Calculated properties

Na3YCl6 (space group #148) by PBEsol => unit cell volume (hexagonal axes, Z = 3) 792.3 Å³